| compound | symmetry | functional | remark | result |
|---|---|---|---|---|
| AuLiO$_{2}$ | I4$_{1}$22, tetragonal | r²SCAN | - | total magnetic moment 0.00 μB/formula unit |
| Pu$_{2}$RbBr$_{5}$ | I4/mcm, tetragonal | r2SCAN+rVV10 | - | total magnetic moment 12.0 μB per formula unit |
| RuSiAsP | Pnma | GGA-PBEsol | - | total magnetic moment per formula unit 0.00 μB |
| TaNi3 | P21/m | r²SCAN | - | net magnetic moment per f.u. 0.00 μ_B |
| KIn3S5 | R32 | r2SCAN+rVV10 | - | total magnetic moment 0.00 μB per formula unit |
| antiperovskite lithium oxybromide | Pm$\bar{3}$m, cubic | r2SCAN+rVV10 | - | total magnetic moment 0.00 μB/formula unit |
| Ru$_{5}$CrB$_{12}$ | P$\bar{6}$2m, hexagonal | r²SCAN | - | magnetic moment per formula unit 0.00 μB |
| VRu$_{2}$O$_{5}$ | Pmn2$_{1}$, orthorhombic | r2SCAN+U | the magnetic order is undecided | magnetic moment per formula unit 1.3 μB |